Within r2SCAN meta-GGA, a (001) slab of ThCr$_{2}$Ge$_{2}$ (space group I4/mmm) (terminated by half a layer of Th over Ge) is found to have a surface relaxation Δz of the outer Th atoms (relative to the slab center, outward positive) of -0.43 Å. Li$_{3}$Pr$_{2}$(BO$_{3}$)$_{3}$ (space group P2$_{1}$/c) was studied in r2SCAN meta-GGA, where its shortest B–O bond length equals 1.37 Å, its shortest Li–O bond length equals 1.92 Å and its shortest Pr–O bond length equals 2.44 Å. PdSnS$_{4}$ (space group C2/m) was studied in HSE06 hybrid DFT, where its calculated electronic band gap of a single layer equals 1.66 eV. Sr$_{2}$In$_{3}$Ge$_{2}$ (space group C2/m) was studied in r2SCAN meta-GGA, where its atomic volume equals 26.9 Å^3/atom. Mn$_{2}$Fe$_{3}$Ge (space group P4$_{3}$32) was studied in r2SCAN meta-GGA, where its density ρ equals 7.15 g/cm3, its cohesive energy E$_{c}$ equals 4.08 eV per atom and its total density of states (TDOS) at E$_{F}$ equals 0.681 per eV per atom. Within r2SCAN meta-GGA, Y$_{6}$Ga$_{2}$Al (space group Immm) is found to have an unscreened Drude plasma energy of 1.25 eV, a lowest principal unscreened plasma frequency of 1.02 eV, an energy of the lowest-lying plasmon of 12.93 eV, a plasmonic quality factor −ε$_{1}$/ε$_{2}$ at 633 nm of 0.08, a solar energy absorption of an opaque layer of 45 % and a visible light transmittance of a 10 nm film of 31 %. Within r2SCAN meta-GGA, CaHgPb (space group P6$_{3}$/mmc) is found to have an imaginary part of the interband dielectric function at 0.5 eV of 7.8, an imaginary part of the interband dielectric function at 0.75 eV of 15, an imaginary part of the interband dielectric function at 1 eV of 56, an imaginary part of the interband dielectric function at 1.25 eV of 44, an imaginary part of the interband dielectric function at 1.5 eV of 36 and an imaginary part of the interband dielectric function at 2 eV of 26. Y$_{3}$AsS$_{2}$ (space group P$\bar{3}$m1) was studied in PET-OMat-S (machine-learned potential), where its atomic volume equals 22.3 Å^3/atom. The 189Os Mössbauer spectrum of Er4OsBr4 (space group C2/c) was studied in r2SCAN+rVV10, where its δ(Os) relative to the ¹⁸⁹Ir source equals -1.44 mm/s. Within r2SCAN+rVV10, RbBeAs (space group C2/m) is found to have an energy above the convex hull of 0.0 meV/atom, a cohesive energy E$_{c}$ of 3.15 eV per atom and a density ρ of 3.61 g/cm3. Within HISS, Zn6HfO8 (space group Fm-3m) is found to have a calculated E$_{gap}$ of 4.05 eV. Within r2SCAN meta-GGA, Ni$_{8}$SiAs$_{2}$ (space group C2/m) is found to have a mean Bader effective charge Q$_{B}$ of Ni of -0.01 e, a mean Bader effective charge Q$_{B}$ of Si of 0.59 e and a mean Bader effective charge Q$_{B}$ of As of -0.24 e. C11H7ClO3 (space group P-1) was studied in HSE06 hybrid DFT, where its calculated smallest direct gap equals 3.13 eV and its calculated band gap with SOC equals 3.13 eV. Hg3SiS2F6 (space group P-3m1) was studied in HSE06 hybrid DFT, where its calculated smallest direct gap equals 4.80 eV and its calculated band gap with SOC equals 4.42 eV. GdZnPO (space group R$\bar{3}$m) was studied in r2SCAN meta-GGA, where its Gd 5d orbital occupancy per atom equals 1.5, its normalized first moment of the occupied Gd 5d projected density of states about the VBM equals -4.44 eV, its Gd 4f orbital occupancy per atom equals 7.1, its normalized first moment of the occupied Gd 4f projected density of states about the VBM equals -4.91 eV, its Zn 3d orbital occupancy per atom equals 10 and its normalized first moment of the occupied Zn 3d projected density of states about the VBM equals -7.37 eV. Within r2SCAN+rVV10, amorphous Al39Si35Ba26 oxide (remark: a learned potential made the glass; this method failed its lab check; its conductivities tend to be low) is found to have an Allen–Feldman thermal conductivity κ$_{AF}$ at T = 600 K of 0.820 W m⁻¹ K⁻¹. Ba12Pd5Cu (space group C2/m) was studied in r2SCAN+rVV10, where its E$_{f}$ equals -0.33 eV per atom. Within DFT (PBEsol), Ga$_{3}$As$_{2}$Sb (space group P31m) is found to have a minimum optical phonon frequency ω$_{min}$ at the Γ point (imaginary modes negative) of 46.86 cm⁻¹, an isotropic average of the lattice thermal conductivity tensor at room temperature of 16.77 W m⁻¹ K⁻¹, a 300 K lattice thermal conductivity (LTC) transverse to the c axis of 16.84 W m⁻¹ K⁻¹, a κ$_{L}$ along the c axis at room temperature of 16.62 W m⁻¹ K⁻¹ and a mean κ$_{lat}$ of the monoisotopic crystal at room temperature of 17.03 W m⁻¹ K⁻¹. Ti on Ta's site in Y3TaO7 (space group C2221) was studied in r2SCAN with HSE06 band edges (remark: further charges may be stable), where its transition level ε(-1/0) measured from the VBM equals 0.95 eV, its transition level ε(-1/0) measured down from the CBM equals 4.20 eV, its transition level ε(-2/-1) measured from the VBM equals 4.31 eV and its transition level ε(-2/-1) measured down from the CBM equals 0.83 eV. LuSbO$_{4}$ (space group C2/m) was studied in SevenNet-l3i5 (machine-learned potential), where its K$_{0}$ equals 132 GPa. Within HSE06 hybrid DFT, Mg on Cu's site in Cu4Zr7S16 (space group R3m) (site 3a at 0 0 0.29) is found to have a transition level ε(0/+1) measured from the VBM of 1.09 eV and a transition level ε(0/+1) measured down from the CBM of 0.00 eV. Oxygen vacancy diffusion in GeO$_{2}$ (rutile, charge state +2) was studied in HSE06 hybrid DFT (remark: not checked against measurements), where its migration energy for a nearest-neighbour jump of 2.42 Å equals 0.60 eV. C$_{7}$H$_{5}$FO$_{2}$ (space group P2$_{1}$/c) was studied in r2SCAN+rVV10, where its atomic volume equals 9.4 Å^3/atom. C2/c Nb2O5(100) on P63/mmc Ru(0001) was studied in r2SCAN+rVV10 (remark: carriers leaked into the film; an idealized interface; this method failed its lab check), where its inverse areal capacitance of the interface with ions held fixed equals -3.3 m²/F and its added EOT (electronic response only) equals -1.1 Å.